DFT results

formula; symmetry; theory; volume [Å³/atom]
Sc2GaN3; C2/c; PET-OMat-S+D3(BJ) (machine-learned potential); 10.8
Ba3Sr3Ca; C2/m; r2SCAN; 61.6